r²SCAN gives neutral Ti on the Pt site (Ti(Pt)) in ordered TiPtGe0.25Si0.75 [I-42m] (24-atom cell, μ_i = μ_i(pure element)) a defect formation enthalpy ΔH_f of 4.74 eV. MACE-MPA-0 (machine-learned potential) gives the neutral Ti vacancy (V(Ti)) (site 1 of 2) in Ti4InSnC2 [P-6m2] (32-atom cell, μ_i = μ_i(pure element)) a defect formation enthalpy ΔH_f of 3.90 eV. r²SCAN gives the neutral Mn vacancy (V(Mn)) in MnCu7 [Fm-3m] (Mn-rich conditions) a defect formation enthalpy ΔH_f of 1.03 eV. GGA-PBEsol gives neutral Y on the Sc site (Y(Sc)) in YScO2 [R-3m] (28-atom cell, μ_i = μ_i(pure element)) a defect formation enthalpy ΔH_f of 0.15 eV.